Simulation summary

formula  space group  functional  bulk modulus [GPa]
InAsO4  I41/a  r²SCAN  162
InAlS3  R3c  PET-OMat-S (machine-learned potential)  79